monoclinic ZnVSi2O6 (C2/c) / r2SCAN+U / mean spins with what they induce (V): 3 μB
monoclinic Mn2Ge3O8 (C2/m) / r2SCAN+U / mean spins with what they induce (Mn): 5 μB
FeP3O11 (C2/c) / r2SCAN+U / mean spins with what they induce (Fe): 5 μB
KFe2Se3 (Cmcm) / r2SCAN meta-GGA / mean spins with what they induce (Fe): 3.76 μB
orthorhombic SrCu2O3 (strontium copper oxide) (Cmmm) / r2SCAN meta-GGA / mean spins with what they induce (Cu): 0.63 μB
orthorhombic NiCO3 (Pnma) / r2SCAN+U / mean spins with what they induce (Ni): 2 μB
rhombohedral AgNi6S8 (silver nickel sulfide) (R-3) / r2SCAN meta-GGA / mean spins with what they induce (Ni): 0.40 μB
trigonal Zn2MnTe3 (zinc manganese telluride) (P3m1) / r2SCAN meta-GGA / mean spins with what they induce (Mn): 4.87 μB